Calculated properties

Sn2S3Se (space group P2/m, #10) by PBE+D3(BJ) => volume of the unit cell 278.7 Å³, number of formula units Z 2, volume per atom 23.22 Å³
LaAuTe (space group Pnma) by r²SCAN => volume of the unit cell 352.2 Å³, number of formula units Z 4
ordered In0.5Al0.5BN2 (space group Pmm2, #25) by AM05 => volume of the unit cell 72.37 Å³, number of atoms in the cell 8, volume per atom 9.046 Å³
Ni2Pd3Cu4 (space group C2/m) by r²SCAN => volume of the unit cell (Z = 2) 225.7 Å³